Simulation summary

| Compound | Space group | Functional | Result |
|---|---|---|---|
| La6Ru3Au | P21/m | DFT (r2SCAN) | cell volume (20 atoms) 576.8 Å³ |
| ErZrBi | P4/nmm | DFT (PBEsol) | volume of the conventional unit cell 158.4 Å³; number of atoms in the cell 6 |
| MnFe5 | Amm2 | PET-OMat-S (machine-learned potential) | conventional cell volume 122.3 Å³; number of atoms in the cell 12 |
| MoPd9Au2 | I4/mmm | DFT (r2SCAN) | volume of the unit cell (Z = 4) 738.2 Å³ |
| VWN | Imma | DFT (PBEsol) | unit cell volume (Z = 4) 133.0 Å³ |
| trigonal Te | - | PBE+D3(BJ) | volume of the unit cell (3 atoms) 95.26 Å³ |
| GaAlP2 | I-42d | AM05 | unit cell volume 325.4 Å³; number of formula units Z 4 |
| RbNaCu2O4 | P2_1/m | r2SCAN+rVV10 | unit-cell volume 253.4 Å³; number of atoms in the cell 16 |
| NbIr2 | I4_1/amd | DFT (r2SCAN) | unit cell volume 365.8 Å³; number of formula units Z 8 |
| CmVO4 | I41/amd | DFT (r2SCAN) | cell volume V (24 atoms) 342.0 Å³ |
| ZrHfSe2Te2 | P2/m | vdW-DF3-opt1 | unit cell volume 163.9 Å³; number of formula units Z 1; volume per atom 27.32 Å³ |
| CaNiSi2 | P6_3/mmc | DFT (PBEsol) | unit-cell volume 134.6 Å³; number of formula units Z 2 |
| alpha-Na2B4O7 | P-1 | vdW-DF-cx | cell volume (Z = 4) 592.3 Å³ |
| Al3PSb2 | P3m1 | PET-OMat-S (machine-learned potential) | conventional cell volume 322.8 Å³; number of formula units Z 2 |
| Ga4AlSb3As2 | Imm2 | DFT (PBE) | unit cell volume 548.4 Å³; number of formula units Z 2; volume per atom 27.42 Å³ |
| Au2CuIn | Pmmn | DFT (r2SCAN) | unit-cell volume (8 atoms) 135.6 Å³ |